Calculated properties

When antisite Ag on the Cd sublattice (Ag_Cd) in Ag2CdSiS4 (Pmn21) is calculated with r2SCAN with HSE06 band edges (remark: further charges may be stable), the number of unpaired electrons in the 0 charge state is 1 and the number of unpaired electrons in the -1 charge state is 0.00.
When Na3Nd2TbSe6 (C2/m) is calculated with r2SCAN+rVV10, the m_e* is 0.49 mₑ.
We ran r2SCAN+U on K2CuP2O7 (P-421m) and found that its critical temperature for antiferromagnetic order is 12 K, its T_MFA is 30 K, its θ_CW is -30 K, its bandwidth of the spin-wave dispersion is 15 meV and its spin-wave velocity v_sw (maximum) is 9.4 km/s.
When Ba2CuF6 (Cmce) is calculated with r²SCAN, the square root of the per-axis mean-square displacement (MSD) of Ba at 298 K is 0.100 angstrom, the square root of the per-axis mean-square displacement (MSD) of Cu at 298 K is 0.094 angstrom and the square root of the per-axis mean-square displacement (MSD) of F at 298 K is 0.133 angstrom.